Magnesium vacancy diffusion in forsterite (magnesium orthosilicate) (Pnma) (ion charge: 2, path: the easiest that leads in all three directions) was studied in r²SCAN on a learned potential's paths, where its 3D migration barrier equals 1.67 eV.
Within r²SCAN on a learned potential's paths, Si migration by the vacancy mechanism in ThSi2-type YSi2 (I41/amd) (path: the easiest that leads in all three directions) is found to have a 3D migration barrier of 0.13 eV.
Ag migration by the vacancy mechanism in Ag2CdGeS4 (Pmn21) (charge: 1, path: the easiest that leads in all three directions) was studied in r²SCAN on a learned potential's paths, where its 3D migration barrier equals 1.19 eV.
Within r²SCAN+rVV10 on a learned potential's paths, sulfur vacancy diffusion in 1T-hafnium disulfide (P-3m1) (ion charge: -2, path: the easiest that leads in all three directions) is found to have a 3D migration barrier of 2.28 eV.